Computed values

Pnma Co2Si(001) on R-3m B6As(10-11) by r2SCAN+rVV10 → minimum distance across the interface d_min 2.05 Å, interfacial dipole -0.629 eV